Task: estimate the r2SCAN result for Pt$_{6}$ScSb (space group P4/mmm).
Answer: cell volume (8 atoms) 129.4 Å³

Q: What does LDA give for Ge$_{2}$SiC (space group R3m)?
A: The volume of the unit cell (hexagonal axes) is 193.1 Å³ and the number of formula units Z is 3.

Q: What does r2SCAN give for Pd$_{4}$ZrV$_{2}$Ge$_{2}$Si$_{2}$ (space group Immm) (remark: doubtful)?
A: The cell volume V (Z = 2) is 340.2 Å³.

Task: estimate the PET-OMAD-S (machine-learned potential) result for LiMg$_{2}$Ge (space group F-43m).
Answer: cell volume (16 atoms) 295.2 Å³ and volume per atom 18.45 Å³

Q: What does PBEsol give for Zn$_{2}$PdPt (space group Pmmm)?
A: The unit cell volume is 55.43 Å³ and the number of formula units Z is 1.

Q: What does PBEsol give for Ga$_{3}$Al$_{2}$P$_{3}$Se$_{3}$ (space group Pm)?
A: The cell volume V is 243.0 Å³ and the number of atoms in the cell is 11.

Q: What does PBEsol give for tetragonal InLiO$_{2}$?
A: The conventional cell volume (16 atoms) is 174.4 Å³.

Task: estimate the r²SCAN+rVV10 result for InSmS$_{3}$ (space group Pnma).
Answer: conventional cell volume (Z = 4) 417.2 Å³